With r2SCAN+rVV10, we obtain for La2Si2O7(001) with an Ag(111) overlayer (remark: this method failed a lab check: work of separation) a work of separation (WoS) of 0.660 J m-2.

Calculations on Li2CrUS4 (P2/m) with DFT (r2SCAN) yield a Cr spin moment magnitude (with SOC) of 3.39 Bohr magnetons, a U spin moment magnitude (with SOC) of 1.93 Bohr magnetons and a net μ_spin (SOC) of 5.90 μB per formula unit.

Calculations on In3Ga3As4P2 (P3m1) with hybrid DFT (HSE06) yield a calculated lowest direct band-gap energy E_dir of 0.736 eV.

Calculations on Y4Ag3Au2 (P-3m1) with DFT (r2SCAN) yield a bare intraband plasma frequency ħω_p of 3.44 eV, a minimum Drude plasma frequency over polarization directions of 3.21 eV, a lowest bulk plasmon energy of 11.80 eV, a Q_LSP (−ε′/ε″) at 633 nm of 0.61, a solar absorptance at zero transmittance of 38 % and a light transmittance τv of a 10 nm layer of 42 %.

Calculations on Mn2RuTe6 (P-31m) with r2SCAN+rVV10 yield an electronic density of states N(EF) with SO coupling of 0.56 per eV per atom.

With r2SCAN+rVV10, we obtain for C11H12Br2N2Pd (P-1) an energy above the ground-state hull of 273 meV atom⁻¹, a cohesive energy Ec of 4.67 eV/atom and a density ρ of 2.34 g/cm³.

Calculations on Ag2RhF6 (P21/c) with DFT (r2SCAN) yield a ρλ along the worst axis of 117 ×10⁻¹⁶ Ω m² and a spin polarization of the current of -100 %.

With DFT (r2SCAN), we obtain for Hf2ZnGa (Amm2) an average partial charge on hafnium by Bader partitioning of 1.14 e, an average partial charge on zinc by Bader partitioning of -1.05 e and an average partial charge on gallium by Bader partitioning of -1.23 e.